r2SCAN+rVV10 gives NbO2(ClO2) (Cc) a formation energy of -1.54 eV/atom.
DFT (r2SCAN) predicts that TaNi3 (No. 139) (without spin polarization) has a formation energy of -0.33 eV/atom.
DFT (LDA) gives an isolated sheet of In2GaSb3Te9 a formation energy of -0.12 eV/atom.
DFT (r2SCAN) predicts that matlockite PbClF has a formation energy of -2.04 eV/atom. Experimentally, it has a formation enthalpy of -534.7 kJ/mol (298 K).
DFT (r2SCAN) gives Lu5IrPb2 (No. 63) a formation energy of -0.69 eV/atom.
DFT-PBEsol gives ZrIrZn (No. 62) a formation energy of -0.63 eV/atom.
r2SCAN+rVV10 gives Li2PtBi (No. 216) a formation energy of -0.54 eV/atom.
DFT (r2SCAN) gives ZnMoO3(TeO3) (No. 146) a formation energy of -1.60 eV/atom.
PBE+D4 gives AlSb (P63/mmc) a formation energy of 0.03 eV/atom. Measurements on AlSb (F-43m) find a formation enthalpy of -50.4 kJ/mol (298 K).
DFT (r2SCAN) predicts that PbCuBS3 (No. 12) has a formation energy of -0.48 eV/atom.
DFT (r2SCAN) gives MnHfN2 (No. 156) a formation energy of -1.33 eV/atom.
r2SCAN+rVV10 gives Na3LuI6 (No. 163) a formation energy of -1.48 eV/atom.